Calculated properties

Within r2SCAN+U, LiSrNiF6 in P-31c is found to have a magnetic moment of 0.00 Bohr magnetons per atom.

stannite-type CuZn2InS4 was studied in hybrid DFT (HSE06), where its magnetic moment equals 0.00 Bohr magnetons per atom.